Simulation summary

## AlGaO₆Zn₃ [R3m, no. 160]
BEEF-vdW results
hole eff. mass (directional harmonic avg.): 1.112 m_0

## Au₈Ca₃Sn [R3m, no. 160]
r2SCAN results
R(450 nm): 54 %
R(550 nm): 55 %
R(633 nm): 65 %
R(650 nm): 66 %

## Mn₂N₆Pu₃ [I4/mmm, no. 139]
r2SCAN results
electronic DOS at the Fermi energy: 0.68 per eV per atom

## KNdGeS4 [P21]
r2SCAN+rVV10 results
mean Bader atomic volume of potassium: 21.6 Å³
mean Bader atomic volume of neodymium: 19.0 Å³
mean Bader atomic volume of germanium: 12.1 Å³
mean Bader atomic volume of sulfur: 31.8 Å³

## Ga₂MgSc [Cmcm, no. 63]
r2SCAN results
imaginary part of the interband dielectric function at 3 eV: 15
imaginary part of the interband dielectric function at 5 eV: 8.6

## KSrPuO4 [Cm]
r2SCAN results
Pu spin moment magnitude (with SOC): 2.51 Bohr magnetons

## IrRh₃Ti₄ [P4/mmm, no. 123]
r2SCAN results
electronic DOS at the Fermi energy: 1.12 per eV per atom

## KNaPuCl6 [P-31c]
r2SCAN+U results
principal component of the electric field gradient at the potassium site: -0.098 ×10²¹ V/m²
η of the EFG at K: 0.86
modulus of the potassium nuclear quadrupole coupling e²Qq/h: 0.142 MHz
highest K NQR frequency: 0.080 MHz
principal component of the electric field gradient at the sodium site: 0.184 ×10²¹ V/m²
η of the EFG at Na: 0.53